Calculated properties

According to PBEsol+SOC, Ca₂Pt₄P₃ (I4̄m2) (remark: Its bands change steeply within kT of the Fermi level, as in a semimetal, so the values depend strongly on where the functional puts the bands' edges) has a phonon energy below which half of the resistivity at 77 K lies of 2.5 meV.
According to r2SCAN, Pd₂PtAg (Cmmm) has a phonon energy below which half of the resistivity at 77 K lies of 12 meV.
According to r2SCAN, PtSi2 (Pnnm) has a phonon energy below which half of the resistivity at 77 K lies of 12 meV.
According to r2SCAN, Sc₃IrZn₃Ge₂ (P6̄2m) has a phonon energy below which half of the resistivity at 77 K lies of 9.2 meV.
According to r2SCAN, half-Heusler MgAuSn has a phonon energy below which half of the resistivity at 77 K lies of 11 meV.
According to r2SCAN, pentacopper silicide (Cu₅Si) (P6̄2m) has a phonon energy below which half of the resistivity at 77 K lies of 15 meV.
According to PBEsol+SOC, CaPt₃P (P4/nmm) has a phonon energy below which half of the resistivity at 77 K lies of 8.5 meV.
At the r2SCAN level, gamma-CuTi-type ZrAg shows a phonon energy below which half of the resistivity at 77 K lies of 12 meV.
At the PBEsol+SOC level, B1 scandium antimonide shows a phonon energy below which half of the resistivity at 77 K lies of 11 meV.
At the r2SCAN level, TiP-type hafnium phosphide shows a phonon energy below which half of the resistivity at 77 K lies of 14 meV.